orthorhombic SrZrO₃ [Pnma]
functional: r2SCAN
bulk/shear modulus ratio: 1.78
longitudinal speed of sound: 7.18 km s⁻¹
transverse sound velocity: 4.07 km s⁻¹
average sound velocity: 4.52 km s⁻¹
θD: 560 K
amorphous limit of the lattice thermal conductivity: 1.5 W/m·K

trigonal TiSiC₂ [P3m1], -3% [0001] uniaxial strain
functional: AM05
computed smallest valence-to-conduction band gap at the same k-point: 1.055 eV

monoclinic Fe₃Ga₄ [C2/m]
functional: r2SCAN
avg. on-site spring constant k of Fe: 153 N/m
avg. on-site spring constant k of Ga: 114 N/m

Fr3RbTe2 [P-4m2]
functional: r2SCAN+rVV10
density of states effective mass for electrons: 0.29 m₀
effective density of states in the conduction band at room temperature: 3.8e+18 per cm³
gap to the next-higher conduction band: 0.91 eV
hole effective mass mh*: 2.2 m₀
m*_DOS,h: 2.2 m₀
300 K effective density of valence-band states NV: 8.4e+19 per cm³

K2Cu3Ge5O14 [P-1]
functional: r2SCAN+U+rVV10
crystal density: 4.46 g/cm^3
formation energy ΔEcp relative to the most competing phases: 26 meV atom⁻¹

hexagonal ScMn₆Si₆ [P6/mmm]
functional: r2SCAN
worst-axis resistivity scaling figure of merit ρ0 × λ: 82.9 ×10⁻¹⁶ Ω m²

orthorhombic BaCu₂SiTe₄ [I222]
functional: HSE06 + spin-orbit coupling
intrinsic c-axis conductivity normalised by the relaxation time τ at room temperature: 1.2e-05 ×10¹⁸ per Ω m s
intrinsic c-axis conductivity normalised by the relaxation time τ at 600 K: 0.0098 ×10¹⁸ per Ω m s
intrinsic c-axis conductivity normalised by the relaxation time τ at 900 K: 0.11 ×10¹⁸ per Ω m s

monoclinic BaSrHf₃S₈ [Cm]
functional: DD-r2SCANH
computed smallest valence-to-conduction band gap at the same k-point: 3.240 eV

tetragonal SrFe₂PAs [I4mm]
functional: PBEsol
DOS within ~0.2 eV of EF: 0.542 states/eV per atom
G_Hill: 55.36 GPa
E_VRH: 138.0 GPa
elastic stiffness c11: 213.4 GPa
elastic stiffness c12: 68.37 GPa
elastic stiffness c13: 66.96 GPa

tetragonal FePt₃Ni₁₂ [I4/mmm], neutral missing Ni atom (next to 8 Ni and 4 Pt), 32-atom supercell
functional: PBEsol
DOS within ~0.4 eV of EF: 1.320 states/eV per atom
spin polarization near the Fermi level: -51.12 %
M_tot per cell: 23.28 Bohr magnetons
highest spin magnetic moment among all atomic sites: 2.947 Bohr magnetons

trigonal CsTlIrF₆ [P312]
functional: r2SCAN
F-site Vzz: 15.5 ×10²¹ V/m²

orthorhombic BaSrAu₁₀ [Pmmm]
functional: r2SCAN
Ba-site Vzz: 10.4 ×10²¹ V/m²
(Vxx − Vyy)/Vzz at the Ba site: 0.02
magnitude of CQ(Ba): 59.1 MHz
highest Ba NQR frequency: 29.6 MHz
Sr-site Vzz: 6.18 ×10²¹ V/m²
(Vxx − Vyy)/Vzz at the Sr site: 0.01

monoclinic LuVF₆ [C2/m]
functional: r2SCAN+U
average QTAIM charge of Lu: 2.40 e
average QTAIM charge of V: 2.17 e
average QTAIM charge of F: -0.76 e

trigonal BaYZn₂Ge₂(112̄0) surface [P3̄m1], 8.5-Å-thick slab
functional: optPBE-vdW
vacuum work function: 3.50 eV

tetragonal Ta₃Nb₂Rh [P4/mmm]
functional: HSE06
computed band gap: 0.00 eV

TiNiCuAl [F-43m], +1% biaxial strain in the (001) plane, other dimensions held
functional: HSE12s
softest optical mode frequency at q = 0 (negative if unstable): 125.5 1/cm

rhombohedral BaCa₂Ag₂Sn₂ [R3̄m]
functional: r2SCAN
magnitude of CQ(Ca): 0.865 MHz
highest Ca NQR frequency: 0.185 MHz
Ag-site Vzz: 15.5 ×10²¹ V/m²
(Vxx − Vyy)/Vzz at the Ag site: 0.00
Sn-site Vzz: -1.78 ×10²¹ V/m²
(Vxx − Vyy)/Vzz at the Sn site: 0.00

tetragonal HgSnSe₂ [P4/mmm]
functional: MGGAC
DOS within ~0.2 eV of EF: 0.203 states/eV per atom
mean carrier speed at the Fermi energy: 8.728 10⁵ m/s

tetragonal BaCu₂F₈ [I4̄]
functional: r2SCAN
rigidity modulus: 9.2 GPa
E-modulus: 25.0 GPa
Poisson's ratio: 0.36
crystal density: 4.36 g/cm^3
bulk modulus: 28.5 GPa
universal anisotropy index A^U: 0.38

monoclinic U₂O₃Br₄ [C2/m]
functional: r2SCAN+rVV10
volume: 28.4 A^3/atom

orthorhombic Na₂HBO₂ [Cmcm]
functional: r2SCAN
density of states effective mass for electrons: 1.8 m₀
effective density of states in the conduction band at room temperature: 6.3e+19 per cm³
gap to the next-higher conduction band: 0.38 eV
hole effective mass mh*: 9.7 m₀
m*_DOS,h: 23 m₀
300 K effective density of valence-band states NV: 2.8e+21 per cm³

2-MnP4 [P-1], at 600 K
functional: r2SCAN
third- to second-order force ratio F3/F2 in percent at classical thermal displacements: 16
four-phonon share of heat-carrying phonon scattering in per cent: 7
percent of lattice heat conduction due to interband phonon tunneling: 1

triclinic LiZnI₃ [P1̄]
functional: HSE06
computed monolayer band gap: 4.49 eV

β-V₂N [P3̄1m]
functional: r2SCAN
ρ(300 K) for 8 nm × 8 nm wire (r2SCAN, SOC-corrected where applicable): 39.9 μΩ cm
Drude relaxation time at room temperature: 10.5 fs
ρph(77 K) from Ziman's formula (r2SCAN, with any SOC correction): 3.31 μΩ cm
ħω_p (r²SCAN): 3.54 eV
(1/ρ)(dρ/dT) of the phonon-limited resistivity at room temperature in r2SCAN with any SOC correction: 0.409 % per K
ratio of worst-direction to best-direction resistivity in r2SCAN, after any SOC correction: 1.37